Calculated properties

We ran r2SCAN meta-GGA on trigonal Fe$_2$CaBa$_3$O$_9$ (P$\bar{3}$m1) (remark: not the ground state) and found that its total spin moment is 6.0 μB/formula unit.

When SrLaTcN4 (P21) is calculated with r²SCAN+rVV10, the magnetic moment per formula unit is 0.00 μB.